Simulation summary

Ba3SrTa2O9 (space group P-3m1, No. 164) by r2SCAN+D3(BJ)-ATM -> unit cell volume (15 atoms) 231.1 Å³
Zr3Tc2Zn (space group P-3m1, No. 164) by r2SCAN meta-GGA -> unit cell volume 107.3 Å³, number of formula units Z 1
LiPO3 (space group Cc) by r2SCAN+rVV10 -> unit cell volume 270.0 Å³, number of atoms in the cell 20
Ag2FeGeS4 (space group Pmn2_1, No. 31) by r2SCAN meta-GGA -> unit cell volume (Z = 2) 342.7 Å³
Ba2SrGaO (space group P4/mmm, No. 123) by DFT (PBEsol) -> unit cell volume (Z = 1) 145.5 Å³
KRbTe (space group F-43m, No. 216) by r2SCAN meta-GGA -> unit cell volume 589.3 Å³, number of atoms in the cell 12
WNb (space group Cmmm, No. 65) by r2SCAN meta-GGA -> unit cell volume 67.14 Å³, number of atoms in the cell 4, volume per atom 16.79 Å³
L12 PaIr3 by r2SCAN meta-GGA -> unit cell volume (Z = 1) 67.08 Å³
Pb2SeS3 (space group Pma2, No. 28) by DFT (PBEsol) -> unit cell volume 284.9 Å³, number of formula units Z 2, volume per atom 23.74 Å³
K6Si2O7 (space group P2_1/c, No. 14) by r2SCAN+rVV10 -> unit cell volume (30 atoms) 487.2 Å³, volume per atom 16.24 Å³
CsReF8 (space group P422, No. 89) by DFT (PBE) -> unit cell volume (10 atoms) 186.1 Å³
Sr4In6O12Te (space group I-43m, No. 217) by DFT (PBEsol) -> unit cell volume 1062 Å³, number of atoms in the cell 46, volume per atom 23.09 Å³
Cs2Al2Se3S (space group Pm, No. 6) by DFT (PBEsol) -> unit cell volume 288.7 Å³, number of formula units Z 1
YWN3 (space group Ima2, No. 46) by r2SCAN meta-GGA -> unit cell volume (Z = 4) 241.6 Å³
BiSc4O4Br (space group Imma, No. 74) by r2SCAN meta-GGA -> unit cell volume 651.6 Å³, number of formula units Z 4
Cs3AlBi2 (space group Ibam) by r2SCAN+rVV10 -> unit cell volume 1105 Å³, number of atoms in the cell 24